Simulation summary

Pd8TiGe2 (space group C2/m, monoclinic) | r²SCAN | absorption of a small sphere in water (400 to 700 nm): 13 μm²/μm³ | absorption of a small sphere in water (700 to 1350 nm): 3.9 μm²/μm³
Sr3Ag3Au8 (space group Immm) | r²SCAN | absorption of a small sphere in water (400 to 700 nm): 30 μm²/μm³ | absorption of a small sphere in water (700 to 1350 nm): 5.1 μm²/μm³